AgCd₂AlO₄ (No. 121), N(O), host decomposition products as atomic reservoirs by r2SCAN with HSE06 band edges (remark: further charges may be stable) -> formation energy with Fermi level at valence band top (charge +1) 5.33 eV, formation energy with Fermi level at valence band top (charge 0) 4.51 eV, formation energy with Fermi level at valence band top (charge -1) 5.95 eV
ordered ZnSe₀.₇₅S₀.₂₅ (No. 215), Se(S), defect formation energy minimized over growth conditions by r2SCAN with HSE06 band edges -> formation energy with Fermi level at valence band top (charge 0) -0.09 eV
CdGa₄P₄S (No. 160), Va(Cd), defect formation energy minimized over growth conditions by r2SCAN with HSE06 band edges (remark: further charges may be stable) -> formation energy with Fermi level at valence band top (charge -1) 2.26 eV, formation energy with Fermi level at valence band top (charge -2) 3.05 eV
AgPbAsS₃ (No. 14), Va(Pb), defect formation energy minimized over growth conditions by r2SCAN with HSE06 band edges (remark: further charges may be stable) -> formation energy with Fermi level at valence band top (charge +2) 0.07 eV, formation energy with Fermi level at valence band top (charge 0) 1.20 eV, formation energy with Fermi level at valence band top (charge -2) 2.17 eV
Mg₆TiO₈ (No. 225), Cl(O), 24e position (0.23, 0, 0), grown under conditions most conducive to this defect by r2SCAN with HSE06 band edges -> formation energy with Fermi level at valence band top (charge +1) -2.14 eV, formation energy with Fermi level at valence band top (charge 0) 2.31 eV
ordered Mg₀.₅Cd₀.₅Se (No. 115), Li(Cd), defect formation energy minimized over growth conditions by r2SCAN+rVV10 with HSE06 band edges (remark: further charges may be stable) -> formation energy with Fermi level at valence band top (charge +1) 1.09 eV, formation energy with Fermi level at valence band top (charge 0) 1.04 eV, formation energy with Fermi level at valence band top (charge -1) 1.65 eV
IrS₂ (No. 62), O(S), growth environment most conducive to this defect, lattice site 4c (0.49, 0.25, 0.72) by r2SCAN with HSE06 band edges -> formation energy with Fermi level at valence band top (charge +2) 1.35 eV, formation energy with Fermi level at valence band top (charge +1) 1.09 eV, formation energy with Fermi level at valence band top (charge 0) 0.91 eV
Mg2SnGeN4 (Pmn21), Nd on Mg's site, in equilibrium with the phases into which the crystal would decompose by r2SCAN with HSE06 band edges -> formation energy with Fermi level at valence band top (charge +1) -0.22 eV, formation energy with Fermi level at valence band top (charge 0) 2.48 eV
Cu₂ZnSiSe₂S₂ (No. 5), Va(Si), defect formation energy minimized over growth conditions by r2SCAN with HSE06 band edges -> formation energy with Fermi level at valence band top (charge +1) 3.51 eV, formation energy with Fermi level at valence band top (charge -4) 9.08 eV
tilasite (CaMg(AsO₄)F), Va(Ca), defect formation energy minimized over growth conditions by r2SCAN with HSE06 band edges -> formation energy with Fermi level at valence band top (charge +1) 3.43 eV, formation energy with Fermi level at valence band top (charge -1) 5.30 eV, formation energy with Fermi level at valence band top (charge -2) 7.63 eV
BaTe₂ (No. 140), F(Te), defect formation energy minimized over growth conditions by r2SCAN+rVV10 with HSE06 band edges -> formation energy with Fermi level at valence band top (charge -1) 1.58 eV
Ag₂TeO₃ (No. 14), Sb(Te), host decomposition products as atomic reservoirs by r2SCAN with HSE06 band edges -> formation energy with Fermi level at valence band top (charge +1) 2.25 eV, formation energy with Fermi level at valence band top (charge 0) 2.16 eV, formation energy with Fermi level at valence band top (charge -1) 3.14 eV